HSE06+D3 run on tetragonal H (hydrogen) (space group I4/mmm), at 3 GPa (remark: doubtful: two programs disagree under rVV10) finished: lattice parameter c = 3.693 angstrom, average nearest-neighbor distance = 0.742 angstrom, shortest H–X distance (X in the first shell) = 0.742 angstrom, first-shell H bond distance (max.) = 0.742 angstrom, volume strain ε_V = -34.25 %